Computed values

When CB electrons in Cu2HgSnTeS3 (space group Cm) is calculated with r2SCAN + SOC (remark: The undoped crystal's own electrons and holes change the coefficient by 10 μV/K or more up to 10¹⁸ per cm³ at 300 K, up to 10¹⁹ at 600 K and up to 10²⁰ at 900 K, and the second set's often at heavier doping and lower temperature too. Those values hang on the gap, and on giving electrons and holes the same relaxation time. r2SCAN usually makes a gap too narrow. HSE06 gives these bands a gap of 0.51 eV), the largest ratio of power factor to scattering time at 600 K with a thermopower of at least 100 μV/K in magnitude is 7.3 ×10¹⁰ W/(m K² s) and the largest ratio of power factor to scattering time at 900 K with a thermopower of at least 100 μV/K in magnitude is 16 ×10¹⁰ W/(m K² s).